Computed values

Calculations on monoclinic ScHf3S6 (C2/m, monoclinic) with r2SCAN (remark: metallic, and in good metals electrons carry most of the heat) yield a Pugh's ratio B/G of 1.54, a longitudinal sound velocity v_L of 4.95 km s⁻¹, a transverse sound velocity of 2.92 km s⁻¹, a v_m of 3.23 km s⁻¹, a Debye temp. of 354 K and an amorphous limit of the lattice thermal conductivity of 0.81 W/m·K. With r2SCAN+rVV10, we obtain for trigonal Hf2TeSe3 (P-3m1, trigonal) a Pugh's ratio B/G of 1.39, a longitudinal sound velocity v_L of 2.90 km s⁻¹, a transverse sound velocity of 1.75 km s⁻¹, a v_m of 1.94 km s⁻¹, a Debye temp. of 193 K and an amorphous limit of the lattice thermal conductivity of 0.40 W/m·K. Calculations on olivine-type CaYGaO4 (Pnma) with r2SCAN yield a Pugh's ratio B/G of 2.14, a longitudinal sound velocity v_L of 6.87 km s⁻¹, a transverse sound velocity of 3.68 km s⁻¹, a v_m of 4.11 km s⁻¹, a Debye temp. of 507 K and an amorphous limit of the lattice thermal conductivity of 1.4 W/m·K. Calculations on BaYGa3O7 (Cmm2) with r2SCAN yield a Pugh's ratio B/G of 2.46, a longitudinal sound velocity v_L of 5.49 km s⁻¹, a transverse sound velocity of 2.82 km s⁻¹, a v_m of 3.16 km s⁻¹, a Debye temp. of 386 K and an amorphous limit of the lattice thermal conductivity of 1.0 W/m·K.